r2SCAN predicts that monoclinic gadolinium molybdate (Gd2Mo3O12) has a molar heat capacity at constant volume at 50 K of 63 J/(mol K), a molar heat capacity at constant volume at 100 K of 150 J/(mol K), a molar heat capacity at constant volume at 200 K of 258 J/(mol K), a molar heat capacity at constant volume at 298 K of 316 J/(mol K), a molar heat capacity at constant volume at 600 K of 386 J/(mol K) and a molar heat capacity at constant volume at 1000 K of 410 J/(mol K).
r2SCAN predicts that Au2Sn2Bi (space group P4/mbm) has an energy above the convex hull of 155 meV atom⁻¹, a cohesion energy of 3.08 eV/atom, a DOS(E<sub>F</sub>) of 0.43 per eV per atom, a band-structure Sommerfeld coefficient γ<sub>band</sub> of 5.10 mJ/(mol K²), a mass density of 11.7 g/cm³ and a formation energy E<sub>f</sub> calculated with spin–orbit coupling (SOC) of 0.068 eV/atom.
r2SCAN gives Sc<sub>3</sub>BSn (space group Pm-3m) a mean coefficient of linear thermal expansion at room temperature of 8.840 10⁻⁶/K, a thermodynamic Grüneisen parameter γ<sub>th</sub> at room temperature of 1.307, an isobaric heat capacity C<sub>p</sub> at room temperature of 109.25 J/(mol K) and an entropy at 298.15 K of 136.50 J/(mol K).
r2SCAN+rVV10 gives MnGeTe<sub>4</sub> (space group P2/m) an energy above the convex hull of 66 meV atom⁻¹, a cohesion energy of 3.09 eV/atom, a DOS(E<sub>F</sub>) of 0.51 per eV per atom, a band-structure Sommerfeld coefficient γ<sub>band</sub> of 7.14 mJ/(mol K²), a mass density of 6.44 g/cm³ and a formation energy E<sub>f</sub> calculated with spin–orbit coupling (SOC) of -0.169 eV/atom.
r2SCAN+U predicts that Ba<sub>3</sub>MnSb<sub>2</sub>O<sub>9</sub> (space group C2/c) has a molar heat capacity at constant volume at 50 K of 78 J/(mol K), a molar heat capacity at constant volume at 100 K of 162 J/(mol K), a molar heat capacity at constant volume at 200 K of 258 J/(mol K), a molar heat capacity at constant volume at 298 K of 306 J/(mol K), a molar heat capacity at constant volume at 600 K of 352 J/(mol K) and a molar heat capacity at constant volume at 1000 K of 366 J/(mol K).
r2SCAN predicts that Sc<sub>2</sub>Mn<sub>4</sub>Cu<sub>3</sub>C<sub>3</sub> (space group C2/c) has an energy above the convex hull of 72 meV atom⁻¹, a cohesion energy of 4.85 eV/atom, a DOS(E<sub>F</sub>) of 0.49 per eV per atom, a band-structure Sommerfeld coefficient γ<sub>band</sub> of 13.9 mJ/(mol K²) and a mass density of 6.33 g/cm³.
r2SCAN predicts that BaSr<sub>4</sub>Ca (space group C2/m) has an energy above the convex hull of 10 meV atom⁻¹, a cohesion energy of 1.88 eV/atom, a DOS(E<sub>F</sub>) of 0.85 per eV per atom, a band-structure Sommerfeld coefficient γ<sub>band</sub> of 12.06 mJ/(mol K²) and a mass density of 2.59 g/cm³.
r2SCAN predicts that ScMg<sub>8</sub>Pd<sub>6</sub> (space group R-3) has an energy above the convex hull of 69 meV atom⁻¹, a cohesion energy of 3.39 eV/atom, a DOS(E<sub>F</sub>) of 0.37 per eV per atom, a band-structure Sommerfeld coefficient γ<sub>band</sub> of 13.2 mJ/(mol K²) and a mass density of 5.14 g/cm³.
PBEsol+DMFT gives HfIrCoIn (space group Imm2) an electronic specific heat coefficient C<sub>el</sub>/T of 24.728 mJ/(mol K²).
r2SCAN gives ordered Mg<sub>0.25</sub>Zn<sub>0.75</sub>O (space group Pmn2<sub>1</sub>) a molar heat capacity at constant volume at 50 K of 6.6 J/(mol K), a molar heat capacity at constant volume at 100 K of 16.2 J/(mol K), a molar heat capacity at constant volume at 200 K of 30.8 J/(mol K), a molar heat capacity at constant volume at 298 K of 39.0 J/(mol K), a molar heat capacity at constant volume at 600 K of 46.6 J/(mol K) and a molar heat capacity at constant volume at 1000 K of 48.6 J/(mol K).
r2SCAN predicts that Sr<sub>2</sub>MgTaO<sub>6</sub> (space group Fm-3m) has an energy above the convex hull of 87 meV atom⁻¹, a cohesion energy of 6.04 eV/atom, a DOS(E<sub>F</sub>) of 0.33 per eV per atom, a band-structure Sommerfeld coefficient γ<sub>band</sub> of 7.8 mJ/(mol K²), a mass density of 6.17 g/cm³ and a formation energy E<sub>f</sub> calculated with spin–orbit coupling (SOC) of -3.012 eV/atom.
r2SCAN gives Cr<sub>2</sub>AgAu<sub>9</sub> (space group P4/mmm) an energy above the convex hull of 18 meV atom⁻¹, a cohesion energy of 3.45 eV/atom, a DOS(E<sub>F</sub>) of 0.28 per eV per atom, a band-structure Sommerfeld coefficient γ<sub>band</sub> of 8.0 mJ/(mol K²), a mass density of 15.98 g/cm³ and a formation energy E<sub>f</sub> calculated with spin–orbit coupling (SOC) of -0.071 eV/atom.
r2SCAN predicts that CaLaO(BO<sub>3</sub>) (space group Pnma) has a molar heat capacity at constant volume at 50 K of 21.7 J/(mol K), a molar heat capacity at constant volume at 100 K of 59.5 J/(mol K), a molar heat capacity at constant volume at 200 K of 102.9 J/(mol K), a molar heat capacity at constant volume at 298 K of 125.3 J/(mol K), a molar heat capacity at constant volume at 600 K of 155.4 J/(mol K) and a molar heat capacity at constant volume at 1000 K of 166.6 J/(mol K).
r2SCAN predicts that Ca4Nb2O9 (space group P21/c) has a phonon contribution to the entropy (T = 50 K) of 15 J/(mol K), a phonon contribution to the entropy (T = 100 K) of 68 J/(mol K), a phonon contribution to the entropy (T = 200 K) of 194 J/(mol K), a phonon contribution to the entropy (T = 298 K) of 300 J/(mol K), a phonon contribution to the entropy (T = 600 K) of 528 J/(mol K) and a phonon contribution to the entropy (T = 1000 K) of 712 J/(mol K).
PBEsol+DMFT gives Ti<sub>4</sub>Fe<sub>2</sub>IrRh (space group P4/mmm) an electronic specific heat coefficient C<sub>el</sub>/T of 36.376 mJ/(mol K²).
r2SCAN+rVV10 gives CuC<sub>2</sub>O<sub>2</sub>N<sub>2</sub>H<sub>10</sub>Cl<sub>2</sub> (space group P-1) a molar heat capacity at constant volume at 50 K of 51 J/(mol K), a molar heat capacity at constant volume at 100 K of 114 J/(mol K), a molar heat capacity at constant volume at 200 K of 173 J/(mol K), a molar heat capacity at constant volume at 298 K of 209 J/(mol K), a molar heat capacity at constant volume at 600 K of 296 J/(mol K) and a molar heat capacity at constant volume at 1000 K of 365 J/(mol K).
r2SCAN predicts that Cu<sub>2</sub>Au<sub>6</sub>Ge (space group C2/m) has an energy above the convex hull of 77 meV atom⁻¹, a cohesion energy of 3.53 eV/atom, a DOS(E<sub>F</sub>) of 0.31 per eV per atom, a band-structure Sommerfeld coefficient γ<sub>band</sub> of 6.57 mJ/(mol K²), a mass density of 15.67 g/cm³ and a formation energy E<sub>f</sub> calculated with spin–orbit coupling (SOC) of 0.041 eV/atom.
r2SCAN predicts that TaNiP (space group Pnma) has a molar heat capacity at constant volume at 50 K of 14.1 J/(mol K), a molar heat capacity at constant volume at 100 K of 36.9 J/(mol K), a molar heat capacity at constant volume at 200 K of 59.1 J/(mol K), a molar heat capacity at constant volume at 298 K of 66.6 J/(mol K), a molar heat capacity at constant volume at 600 K of 72.6 J/(mol K) and a molar heat capacity at constant volume at 1000 K of 74.1 J/(mol K).
PBEsol+DMFT gives TiVN2 (space group R-3m) (2 + 2 superlattice) an electronic specific heat coefficient C<sub>el</sub>/T of 10.124 mJ/(mol K²).
PBEsol+DMFT predicts that LuFeGa<sub>5</sub> (space group P4/mmm) has an electronic specific heat coefficient C<sub>el</sub>/T of 8.673 mJ/(mol K²).
r2SCAN gives Sc<sub>3</sub>Ga<sub>4</sub>Al<sub>2</sub> (space group C2/m) an energy above the convex hull of 10 meV atom⁻¹, a cohesion energy of 4.00 eV/atom, a DOS(E<sub>F</sub>) of 0.35 per eV per atom, a band-structure Sommerfeld coefficient γ<sub>band</sub> of 7.47 mJ/(mol K²) and a mass density of 4.88 g/cm³.
PBEsol+DMFT predicts that Rh<sub>3</sub>Al<sub>5</sub> (space group Fmm2) has an electronic specific heat coefficient C<sub>el</sub>/T of 7.344 mJ/(mol K²).
PBEsol+DMFT at 600 K with a fixed double counting predicts that C11b moly disilicide (MoSi2) has a proportion of states on the magnetic ions at the poorer edge of the DMFT band gap, defined as 0 if the gap is absent or set by a broad band of 0.00 % and an electronic heat capacity coefficient by DMFT of 0.57 mJ/(mol K²). In experiments on MoSi2 (I4/mmm), the Sommerfeld coefficient is 0.57 mJ/(mol K²) (low-temperature specific heat).
a learned potential, harmonic, on a structure that the potential relaxed and DFT didn't gives elemental silver (Ag) (space group P6<sub>3</sub>/mmc) an ω<sub>upper</sub>/ω<sub>lower</sub> of the lowest phonon gap (MLIP, 1 if none) of 1, a ZPE (MLIP) of 21.3 meV atom⁻¹ and a vibrational contribution to the entropy at T = 298 K (ML potential) of 41.4 J/(mol K). In experiments on Ag (native silver, Fm-3m), the standard entropy is 42.55 J/(mol K) (298 K).